Within PBEsol, TaSb$_{2}$ (tantalum diantimonide) [C2/m] (cell parameters taken from TaAs$_{2}$) is found to have a calculated band gap of 0.00 eV.